Computed values

hybrid DFT (HSE06) run on Cd3SeI4 (#1) finished: calculated least direct gap = 2.99 eV, density = 4.73 g/cm³, energy above competing phases = 34 meV/atom
hybrid DFT (HSE06) run on HgTlSi7As (R3m) finished: calculated least direct gap = 0.51 eV